Computed values

- orthorhombic LaNi12B6 (space group Cmc21): PBE+D3 conventional cell volume 766.8 Å³, number of formula units Z 4, volume per atom 10.09 Å³
- trigonal InAl2As2P (space group P3m1): PET-OMAD-S (machine-learned potential) cell volume V (Z = 1) 142.2 Å³
- tetragonal cadmium diarsenide (space group I4122): BLYP+D3(BJ)-ATM unit-cell volume 300.9 Å³, number of formula units Z 4, volume per atom 25.08 Å³
- Nb2O5 (space group P21/m): PBE+D3(BJ) unit-cell volume (14 atoms) 180.6 Å³, volume per atom 12.90 Å³
- CuAu-ordered copper indium sulfide (space group P-4m2): DFT (r2SCAN) cell volume V (Z = 1) 84.87 Å³
- Sr2SnSe4 (space group Ama2): r²SCAN+rVV10 conventional cell volume 843.1 Å³, number of formula units Z 4
- monoclinic ZrSnSe4 (space group P2/m): DFT (LDA) unit-cell volume 147.7 Å³, number of formula units Z 1, volume per atom 24.61 Å³
- hexagonal Ta2CSe (space group P-6m2): SevenNet-0 (machine-learned potential) unit cell volume 59.55 Å³, number of formula units Z 1
- tetragonal CaCo2Si2 (space group I4/mmm): DFT (r2SCAN) unit cell volume 147.7 Å³, number of atoms in the cell 10
- orthorhombic Pd3Se2 (space group Cmcm): DFT (r2SCAN) volume of the conventional unit cell 344.6 Å³, number of formula units Z 4, volume per atom 17.23 Å³
- monoclinic Y2NO (space group C2/m): DFT (r2SCAN) unit cell volume (Z = 2) 113.6 Å³, volume per atom 14.20 Å³
- tetragonal NaIn3P2Te2 (space group P-4m2): DFT-PBEsol unit-cell volume 247.3 Å³, number of atoms in the cell 8
- Y2Zr2O7 (space group C2/m): DFT-PBEsol cell volume 353.9 Å³, number of formula units Z 2
- Ba24Sr11CrO36 (space group Pm): r²SCAN0 unit cell volume 1407 Å³, number of atoms in the cell 72
- tetragonal Ti2NiAu (space group P4mm): DFT (r2SCAN) unit cell volume (Z = 1) 60.38 Å³
- rhombohedral antimony trifluoride (space group R3m): r²SCAN+D3 cell volume (hexagonal axes, 12 atoms) 195.2 Å³, volume per atom 16.27 Å³